{"formula": "MgCu2Au5", "sg": "P4/mmm", "xc": "r²SCAN", "unit cell volume [Å³]": 127.2, "number of atoms in the cell": 8}
{"formula": "YGaGe", "sg": "Cc", "xc": "r²SCAN", "cell volume V [Å³]": 248.9, "number of formula units Z": 4}